We ran r2SCAN+rVV10 on C₂Y₃ (space group P-3m1, no. 164) and found that its Vzz at the C nucleus is 0.64 ×10²¹ V/m² and its asymmetry parameter η of the C EFG tensor is 0.00. When C₁₆H₆F₁₀N₂ (space group P-1, no. 2) is calculated with r2SCAN+rVV10, the Vzz at the N nucleus is -8.87 ×10²¹ V/m², the asymmetry parameter η of the N EFG tensor is 0.06, the magnitude of CQ(N) is 4.39 MHz and the highest ν_NQR(N) is 3.36 MHz. When Zn4MnTe5 (space group I-4) is calculated with r2SCAN+rVV10, the Vzz at the Zn nucleus is -0.28 ×10²¹ V/m², the asymmetry parameter η of the Zn EFG tensor is 0.62, the magnitude of CQ(Zn) is 0.831 MHz, the highest ν_NQR(Zn) is 0.234 MHz, the Vzz at the Mn nucleus is -0.127 ×10²¹ V/m² and the asymmetry parameter η of the Mn EFG tensor is 0.00. We ran r2SCAN meta-GGA on Al₂Au₁₂Zn₅ (space group C2/m, no. 12) and found that its Vzz at the Al nucleus is 2.14 ×10²¹ V/m², its asymmetry parameter η of the Al EFG tensor is 0.19, its magnitude of CQ(Al) is 7.57 MHz and its highest ν_NQR(Al) is 2.26 MHz. We ran r2SCAN meta-GGA on GaLaPt (space group P6₃/mmc, no. 194) and found that its Vzz at the La nucleus is -7.24 ×10²¹ V/m², its asymmetry parameter η of the La EFG tensor is 0.00, its magnitude of CQ(La) is 36.0 MHz, its highest ν_NQR(La) is 7.72 MHz, its Vzz at the Ga nucleus is 15.7 ×10²¹ V/m² and its asymmetry parameter η of the Ga EFG tensor is 0.00. When C₅ClN₅S₃ (space group P2₁/c, no. 14) is calculated with r2SCAN+rVV10, the Vzz at the Cl nucleus is 36.4 ×10²¹ V/m², the asymmetry parameter η of the Cl EFG tensor is 0.19, the magnitude of CQ(Cl) is 71.9 MHz and the highest ν_NQR(Cl) is 36.2 MHz. When Ba12Pt5P (space group C2/m) is calculated with r2SCAN+rVV10, the Vzz at the P nucleus is 0.61 ×10²¹ V/m² and the asymmetry parameter η of the P EFG tensor is 0.12. When CrPd₄V (space group P4/mmm, no. 123) is calculated with r2SCAN meta-GGA, the Vzz at the V nucleus is 1.80 ×10²¹ V/m², the asymmetry parameter η of the V EFG tensor is 0.00, the magnitude of CQ(V) is 2.26 MHz, the highest ν_NQR(V) is 0.484 MHz and the Vzz at the Cr nucleus is 0.01 ×10²¹ V/m². We ran r2SCAN+rVV10 on CdCl₅InSr (space group C2/c, no. 15) and found that its Vzz at the In nucleus is 7.11 ×10²¹ V/m², its asymmetry parameter η of the In EFG tensor is 0.50, its magnitude of CQ(In) is 133 MHz and its highest ν_NQR(In) is 21.7 MHz. When MnRh₆V (space group P4/mmm, no. 123) is calculated with r2SCAN meta-GGA, the Vzz at the V nucleus is -0.40 ×10²¹ V/m², the asymmetry parameter η of the V EFG tensor is 0.00, the magnitude of CQ(V) is 0.501 MHz, the highest ν_NQR(V) is 0.107 MHz, the Vzz at the Mn nucleus is 0.13 ×10²¹ V/m² and the asymmetry parameter η of the Mn EFG tensor is 0.00. We ran r2SCAN+rVV10 on PdSeTl (space group C2/m, no. 12) and found that its Vzz at the Tl nucleus is -18.5 ×10²¹ V/m², its asymmetry parameter η of the Tl EFG tensor is 0.35, its Vzz at the Se nucleus is -7.29 ×10²¹ V/m² and its asymmetry parameter η of the Se EFG tensor is 0.29. When Al₉Ca₂La (space group R-3m, no. 166) is calculated with r2SCAN meta-GGA, the Vzz at the Ca nucleus is -0.15 ×10²¹ V/m², the asymmetry parameter η of the Ca EFG tensor is 0.00, the magnitude of CQ(Ca) is 0.146 MHz, the highest ν_NQR(Ca) is 0.031 MHz, the Vzz at the La nucleus is 3.02 ×10²¹ V/m² and the asymmetry parameter η of the La EFG tensor is 0.00.